Calculated properties

[PBEsol] FeV (Pm-3m), -2% isotropic strain within the (001) plane: total magnetic moment per atom = 0.37 μB/atom [experimental value: unstrained FeV (CuZn type, Pm-3m): saturation moment per atom 0.49 μB (0 K, ordered state)]
[HSE06] SrFe12O19 (strontium ferrite) (P63/mmc): magnitude of the largest Fe magnetic moment within atomic spheres = 4.01 μB, magnitude of the largest O magnetic moment within atomic spheres = 0.39 μB
[r²SCAN+rVV10] K4Na2SbAs (P-6m2), at 300 K: median MFP of heat-carrying phonons = 11 nm, median speed of heat-carrying phonons = 1.9 km/s, median relaxation time of heat-carrying phonons = 5.1 ps
[r²SCAN+U+rVV10 shifted to the HSE06 gap] NaMnInCl6 (P42nm): no(589 nm) = 1.83, refractive index at 589 nm for light polarized along c = 1.85
[r2SCAN] Sm2TbYN4 (P2/m): electron effective mass me* along the b direction = 0.16 m_0, conduction-band effective mass at 7° from [10−1] = 0.17 m_0, conduction-band effective mass at 7° from [101] = 0.18 m_0
[r²SCAN+rVV10 with HSE06 band edges] Cu3Sn(100) [Pmmn]/Mg2PN3(100) [Cmc21] interface (remark: this method failed a lab check: a barrier's change between two metals on one substrate): barrier height ΦBn = 3.05 eV, barrier height ΦBp = 2.10 eV
[r²SCAN+rVV10] SrAl2Te2Se2 (Cccm), at T = 300 K: median MFP of heat-carrying phonons = 9.9 nm, median speed of heat-carrying phonons = 1.8 km/s, median relaxation time of heat-carrying phonons = 5.7 ps
[r²SCAN+U] Pb2MnV2O8(OH) (P21/m): logarithmic derivative of the magnetic moment with respect to volume = 0.09, bulk modulus of elasticity = 68.7 GPa
[r2SCAN] a-Ge–O (33.3 at.% Ge and 66.7 at.% O), bismuth replacing germanium, site average, Fermi energy at the valence band edge, μ_Bi from rhombohedral Bi, μ_Ge from elemental Ge (remark: the same calculation in HSE06 failed its lab check; a learned potential made the glass): formation energy for q = +1 = 2.08 eV, formation energy for q = 0 = 3.22 eV, formation energy for q = -1 = 4.92 eV, formation energy for q = -2 = 10.35 eV
[r²SCAN+rVV10] C7H7ClN2 (Cc): K/G = 2.17, longitudinal sound velocity = 4.28 km/s, transverse speed of sound = 2.29 km/s, Debye sound velocity vD = 2.55 km/s, Debye characteristic temperature = 353 K, minimum lattice thermal conductivity = 1.1 W/(m K)
[LDA] GeSeTe (Pmm2), sheet, 1 layer: cleavage energy = 0.41 J m-2
[r2SCAN] Sc2AsS (P63/mmc): average interband dielectric loss factor ε″ over the 800–2500 nm band = 11
[r2SCAN] RbOH·H2O (Cmc21), hole trapped by its own lattice distortion: polaron binding energy = 1.61 eV, energy level above the valence band maximum = 3.87 eV, structural distortion energy ΔE_dist = 2.26 eV
[MACE-MPA-0 (machine-learned potential)] ZnCuMo2O8 (P-1), at 4 GPa: atomic volume = 11.4 Å3/atom
[LDA] Tl2CuSbS4 (I-42m): atomic volume = 25.8 Å3/atom
[LAK] NbGeO4 (Cmmm): average DOS within approximately ±0.2 eV of the Fermi level = 0.220 states/eV per atom